DFT results

At the r²SCAN level, Li2O [P4_2/mnm, tetragonal] shows a density of 1.77 g/cm³ and a cohesive energy of 3.91 eV/atom. Measurements on Li2O (Fm-3m) find a density of 2.012 g/cm³ (given as specific gravity) and a cohesive energy of 279.7 kcal/mol, or 4.043 eV per atom.
According to r²SCAN, Ga4AgBa2Si3 [P-4m2, tetragonal] has a resistivity times mean free path along worst axis of 86.7 ×10⁻¹⁶ Ω m².
At the r²SCAN level, Sn5La4Si2 [P2/m, monoclinic] shows a plasma frequency of 3.04 eV, a rms Fermi velocity of 5.29 ×10⁵ m/s, a resistivity times mean free path of 29.9 ×10⁻¹⁶ Ω m², a lowest plasma frequency of 2.25 eV, a highest plasma frequency of 4.05 eV and a resistivity times mean free path along best axis of 18.7 ×10⁻¹⁶ Ω m².
According to r²SCAN, BaLa2Ta2N6 [I4/mmm] (at 600 K) has a median speed (heat carriers along the worst direction) of 1.8 km/s and a median lifetime (heat carriers along the worst direction) of 6.9 ps.